{"compound": "ZrTaS4", "space_group": "P2/m, No. 10", "system": "sheet, 1-layer slab", "method": "PBE+D3(BJ)", "cleavage energy Ecl [J m-2]": 0.50}
{"compound": "NbSSe", "space_group": "R3m, No. 160", "system": "sheet, 4 layers thick", "method": "PBE+D3(BJ)", "cleavage energy Ecl [J m-2]": 0.62}
{"compound": "Sb2Ge3O9", "space_group": "P6_3/m, No. 176", "system": "sheet, 1-layer slab", "method": "r2SCAN+D3(BJ)", "cleavage energy Ecl [J m-2]": 0.68}
{"compound": "BiSbSe3", "space_group": "R3m, No. 160", "system": "sheet, 1-layer slab", "method": "PBE+D3(BJ)", "cleavage energy Ecl [J m-2]": 0.41}
{"compound": "CrI3", "space_group": "P3_112, No. 151", "system": "sheet, 2 layers thick", "method": "PBE+D3(BJ)", "cleavage energy Ecl [J m-2]": 0.28}
{"compound": "Ga2TeSe", "space_group": "R3m, No. 160", "system": "sheet, 4 layers thick", "method": "PBEsol+D3", "cleavage energy Ecl [J m-2]": 0.35}
{"compound": "Pt4Tl2Bi3I3", "space_group": "Cm, No. 8", "system": "sheet, 1-layer slab", "method": "r2SCAN+D3(BJ)", "cleavage energy Ecl [J m-2]": 0.44}
{"compound": "HfPtS4", "space_group": "P2/m, No. 10", "system": "sheet, 1-layer slab", "method": "r2SCAN+D3(BJ)", "remark": "doubtful: the cell's symmetry or starting geometry may have kept it from a lower structure", "cleavage energy Ecl [J m-2]": 0.37}
{"compound": "Ta2PdSe6", "space_group": "C2/m", "system": "sheet, 1 layer", "method": "PBE+D3(BJ)", "cleavage energy Ecl [J m-2]": 0.53}
{"compound": "1T-TaS2", "system": "sheet, 1-layer slab", "method": "r2SCAN+D3(BJ)", "cleavage energy Ecl [J m-2]": 0.46}
{"compound": "Bi2Te3-type In2Te3", "space_group": "R-3m, No. 166", "system": "sheet, 2 layers thick", "method": "PBE+D3(BJ)", "cleavage energy Ecl [J m-2]": 0.54}
{"compound": "SnF4", "space_group": "I4/mmm, No. 139", "system": "sheet, 1-layer slab", "method": "LDA", "cleavage energy Ecl [J m-2]": 0.52}
{"compound": "SnSSe", "space_group": "P3m1, No. 156", "system": "sheet, 3 layers thick", "method": "PET-OMAD-S+D3(BJ) (machine-learned potential)", "cleavage energy Ecl [J m-2]": 0.57}
{"compound": "Pt2SSe3", "space_group": "P2/m, No. 10", "system": "sheet, 2 layers thick", "method": "PBE+D3(BJ)", "cleavage energy Ecl [J m-2]": 0.66}
{"compound": "HfZrTiSe6", "space_group": "R3, No. 146", "system": "sheet, 2 layers thick", "method": "PBE+D3(BJ)", "cleavage energy Ecl [J m-2]": 0.49}
{"compound": "LaOI", "space_group": "P4/nmm", "system": "sheet, 1 layer", "method": "vdW-DF-cx", "cleavage energy Ecl [J m-2]": 0.30}